First-principles data

formula & symmetry & method & energy of mixing from GaAs and AlAs in the F-43m structure [meV/atom] \\
\hline
luzonite AlGa3As4 & P-43m & GFN1-xTB (tight binding) & -22.85 \\
Al3GaAs4 & No. 215 & GFN1-xTB (tight binding) & -22.56 \\